Computed values

[DFT (r2SCAN)] FeNi₅Zn₄ intermetallic in P4/mmm, No. 123: unscreened plasma energy of free electrons = 5.52 eV, least unscreened plasma energy over polarisations = 5.18 eV, lowest plasmon = 12.77 eV, plasmonic quality −ε1/ε2 at 633 nm = 0.48, sunlight absorbed by an opaque piece = 36 %, daylight through a 10 nm film = 29 %
[DFT (r2SCAN)] ZrTiCu in I4mm: unscreened plasma energy of free electrons = 3.46 eV, least unscreened plasma energy over polarisations = 2.94 eV, lowest plasmon = 15.63 eV, sunlight absorbed by an opaque piece = 39 %, daylight through a 10 nm film = 14 %, width of hyperbolic range = 0.00 eV
[DFT (r2SCAN)] Mg₅Cu intermetallic in P4/mmm, No. 123: unscreened plasma energy of free electrons = 7.52 eV, least unscreened plasma energy over polarisations = 7.02 eV, lowest plasmon = 11.26 eV, plasmonic quality −ε1/ε2 at 633 nm = 2.5, sunlight absorbed by an opaque piece = 12 %, daylight through a 10 nm film = 24 %
[r2SCAN+rVV10] Cu₅SeS₂ in I4/mmm, No. 139: unscreened plasma energy of free electrons = 2.95 eV, least unscreened plasma energy over polarisations = 1.44 eV, lowest plasmon = 1.21 eV, width of clear window above plasmon = 0.26 eV, sunlight absorbed by an opaque piece = 63 %, daylight through a 10 nm film = 47 %
[DFT (r2SCAN)] LaAgAu₂ intermetallic in Pmmn, No. 59: unscreened plasma energy of free electrons = 4.17 eV, least unscreened plasma energy over polarisations = 3.13 eV, lowest plasmon = 10.81 eV, plasmonic quality −ε1/ε2 at 633 nm = 0.35, sunlight absorbed by an opaque piece = 40 %, daylight through a 10 nm film = 32 %
[DFT (r2SCAN)] Y₃Ru₂Zn₉ intermetallic in Immm, No. 71: unscreened plasma energy of free electrons = 3.47 eV, least unscreened plasma energy over polarisations = 2.41 eV, lowest plasmon = 13.89 eV, plasmonic quality −ε1/ε2 at 633 nm = 0.55, sunlight absorbed by an opaque piece = 35 %, daylight through a 10 nm film = 30 %
[r2SCAN+rVV10] Y₈PtTe₄Se₃ in R3̄m, No. 166: unscreened plasma energy of free electrons = 2.24 eV, lowest plasmon = 15.83 eV, sunlight absorbed by an opaque piece = 59 %, daylight through a 10 nm film = 57 %, width of hyperbolic range = 0.00 eV, mean interband ε2 from 800 to 2500 nm = 21
[DFT (r2SCAN)] Ca2Ni4SiP3 in P4mm: unscreened plasma energy of free electrons = 4.24 eV, least unscreened plasma energy over polarisations = 4.03 eV, lowest plasmon = 16.63 eV, sunlight absorbed by an opaque piece = 48 %, daylight through a 10 nm film = 42 %, width of hyperbolic range = 0.00 eV
[DFT (r2SCAN)] Cu₂SbTe in P6̄m2, No. 187: unscreened plasma energy of free electrons = 7.28 eV, least unscreened plasma energy over polarisations = 6.91 eV, lowest plasmon = 16.63 eV, plasmonic quality −ε1/ε2 at 633 nm = 1.2, sunlight absorbed by an opaque piece = 25 %, daylight through a 10 nm film = 31 %
[DFT (r2SCAN)] Sr2Ag3Zn2 in C2/m: unscreened plasma energy of free electrons = 4.69 eV, least unscreened plasma energy over polarisations = 3.74 eV, lowest plasmon = 8.54 eV, plasmonic quality −ε1/ε2 at 633 nm = 0.92, sunlight absorbed by an opaque piece = 32 %, daylight through a 10 nm film = 40 %
[DFT (r2SCAN)] Hf₄ZnAl intermetallic in C2/m, No. 12: unscreened plasma energy of free electrons = 3.96 eV, least unscreened plasma energy over polarisations = 2.66 eV, lowest plasmon = 16.46 eV, sunlight absorbed by an opaque piece = 45 %, daylight through a 10 nm film = 17 %, width of hyperbolic range = 0.00 eV
[DFT (r2SCAN)] PtInTe (platinum indium telluride) in Pca2₁, No. 29: unscreened plasma energy of free electrons = 3.86 eV, least unscreened plasma energy over polarisations = 2.70 eV, lowest plasmon = 14.46 eV, sunlight absorbed by an opaque piece = 47 %, daylight through a 10 nm film = 23 %, width of hyperbolic range = 0.00 eV
[DFT (r2SCAN)] Y3Zn8Ga3 in Immm: unscreened plasma energy of free electrons = 4.30 eV, least unscreened plasma energy over polarisations = 3.35 eV, lowest plasmon = 13.57 eV, plasmonic quality −ε1/ε2 at 633 nm = 0.33, sunlight absorbed by an opaque piece = 36 %, daylight through a 10 nm film = 22 %
[DFT (r2SCAN)] Y6CuAl2 in P42/mnm: unscreened plasma energy of free electrons = 1.89 eV, least unscreened plasma energy over polarisations = 1.44 eV, lowest plasmon = 12.51 eV, plasmonic quality −ε1/ε2 at 633 nm = 0.13, sunlight absorbed by an opaque piece = 43 %, daylight through a 10 nm film = 30 %
[DFT (r2SCAN)] LaSc₂Pt₄Al intermetallic in R3̄m, No. 166: unscreened plasma energy of free electrons = 3.03 eV, lowest plasmon = 12.98 eV, plasmonic quality −ε1/ε2 at 633 nm = 0.54, sunlight absorbed by an opaque piece = 38 %, daylight through a 10 nm film = 27 %, width of hyperbolic range = 0.00 eV
[DFT (r2SCAN)] Ca₂TiNbN₄ (calcium titanium niobium nitride) in P2/m, No. 10: unscreened plasma energy of free electrons = 4.09 eV, least unscreened plasma energy over polarisations = 3.73 eV, lowest plasmon = 1.32 eV, width of clear window above plasmon = 0.41 eV, sunlight absorbed by an opaque piece = 61 %, daylight through a 10 nm film = 54 %
[DFT (r2SCAN)] Sr₂SnGe (strontium tin germanide) in Amm2, No. 38: unscreened plasma energy of free electrons = 2.50 eV, least unscreened plasma energy over polarisations = 1.64 eV, lowest plasmon = 11.58 eV, sunlight absorbed by an opaque piece = 61 %, daylight through a 10 nm film = 25 %, width of hyperbolic range = 0.00 eV
[DFT (r2SCAN)] LaRuIn intermetallic in C2/m, No. 12: unscreened plasma energy of free electrons = 2.99 eV, least unscreened plasma energy over polarisations = 2.77 eV, lowest plasmon = 12.54 eV, plasmonic quality −ε1/ε2 at 633 nm = 0.08, sunlight absorbed by an opaque piece = 41 %, daylight through a 10 nm film = 21 %
[DFT (r2SCAN)] ZrRh₆Al₅ intermetallic in Cmmm, No. 65: unscreened plasma energy of free electrons = 3.71 eV, least unscreened plasma energy over polarisations = 2.87 eV, lowest plasmon = 19.48 eV, sunlight absorbed by an opaque piece = 49 %, daylight through a 10 nm film = 30 %, width of hyperbolic range = 0.00 eV
[DFT (r2SCAN)] CaRuSn4 in I4/mcm: unscreened plasma energy of free electrons = 2.08 eV, least unscreened plasma energy over polarisations = 1.69 eV, lowest plasmon = 14.55 eV, sunlight absorbed by an opaque piece = 46 %, daylight through a 10 nm film = 27 %, width of hyperbolic range = 0.00 eV
[DFT (r2SCAN)] CaLaZn₂Si₂ (calcium lanthanum zinc silicide) in P3̄m1, No. 164: unscreened plasma energy of free electrons = 2.64 eV, least unscreened plasma energy over polarisations = 1.45 eV, lowest plasmon = 13.59 eV, sunlight absorbed by an opaque piece = 54 %, daylight through a 10 nm film = 25 %, width of hyperbolic range = 0.00 eV
[DFT (r2SCAN)] Nb₃Mo₃AlSn intermetallic in R3, No. 146: unscreened plasma energy of free electrons = 1.94 eV, least unscreened plasma energy over polarisations = 1.87 eV, lowest plasmon = 20.19 eV, sunlight absorbed by an opaque piece = 39 %, daylight through a 10 nm film = 16 %, width of hyperbolic range = 0.00 eV
[r2SCAN+rVV10] Ca₄Bi₂Sb (calcium bismuth antimonide) in I4̄2d, No. 122: unscreened plasma energy of free electrons = 1.88 eV, least unscreened plasma energy over polarisations = 1.80 eV, lowest plasmon = 12.79 eV, sunlight absorbed by an opaque piece = 66 %, daylight through a 10 nm film = 47 %, width of hyperbolic range = 0.00 eV
[r2SCAN+rVV10] CaLa₃S₄ (calcium lanthanum sulfide) in Pm3̄m, No. 221: unscreened plasma energy of free electrons = 5.06 eV, lowest plasmon = 2.12 eV, width of clear window above plasmon = 0.00 eV, plasmonic quality −ε1/ε2 at 633 nm = 0.72, sunlight absorbed by an opaque piece = 43 %, daylight through a 10 nm film = 80 %
[DFT (r2SCAN)] Hf₃Se₄ (hafnium selenide) in C2/m, No. 12: unscreened plasma energy of free electrons = 2.43 eV, least unscreened plasma energy over polarisations = 1.47 eV, lowest plasmon = 2.10 eV, width of clear window above plasmon = 0.00 eV, sunlight absorbed by an opaque piece = 58 %, daylight through a 10 nm film = 63 %
[DFT (r2SCAN)] RbCoOsP₂ (rubidium cobalt osmium phosphide) in I4̄m2, No. 119: unscreened plasma energy of free electrons = 2.61 eV, least unscreened plasma energy over polarisations = 0.86 eV, lowest plasmon = 15.35 eV, sunlight absorbed by an opaque piece = 61 %, daylight through a 10 nm film = 28 %, width of hyperbolic range = 0.03 eV
[DFT (r2SCAN)] SrIrIn₆ intermetallic in P4/mmm, No. 123: unscreened plasma energy of free electrons = 4.92 eV, least unscreened plasma energy over polarisations = 4.40 eV, lowest plasmon = 11.92 eV, sunlight absorbed by an opaque piece = 38 %, daylight through a 10 nm film = 21 %, width of hyperbolic range = 0.00 eV
[DFT (r2SCAN)] Ti₄Fe₃Co intermetallic in Pmmm, No. 47: unscreened plasma energy of free electrons = 4.21 eV, least unscreened plasma energy over polarisations = 3.97 eV, lowest plasmon = 15.91 eV, sunlight absorbed by an opaque piece = 45 %, daylight through a 10 nm film = 18 %, width of hyperbolic range = 0.00 eV
[DFT (r2SCAN)] CaAu8Zn4 in I4/mmm: unscreened plasma energy of free electrons = 6.22 eV, least unscreened plasma energy over polarisations = 6.15 eV, plasmonic quality −ε1/ε2 at 633 nm = 1.3, sunlight absorbed by an opaque piece = 22 %, daylight through a 10 nm film = 28 %, width of hyperbolic range = 0.00 eV
[DFT (r2SCAN)] Ru₅Al₄Ge (ruthenium aluminum germanide) in P4/mmm, No. 123: unscreened plasma energy of free electrons = 7.08 eV, least unscreened plasma energy over polarisations = 6.36 eV, sunlight absorbed by an opaque piece = 36 %, daylight through a 10 nm film = 56 %, mean interband ε2 from 800 to 2500 nm = 4.4
[DFT (r2SCAN)] BaAg₆Sb₂ (barium silver antimonide) in P4/mmm, No. 123: unscreened plasma energy of free electrons = 4.29 eV, lowest plasmon = 9.38 eV, plasmonic quality −ε1/ε2 at 633 nm = 0.08, sunlight absorbed by an opaque piece = 47 %, width of hyperbolic range = 0.12 eV
[DFT (r2SCAN)] YCo₃Ge₂ (yttrium cobalt germanide) in P6/mmm, No. 191: unscreened plasma energy of free electrons = 4.35 eV, least unscreened plasma energy over polarisations = 2.45 eV, lowest plasmon = 17.75 eV, plasmonic quality −ε1/ε2 at 633 nm = 0.04, sunlight absorbed by an opaque piece = 44 %, daylight through a 10 nm film = 34 %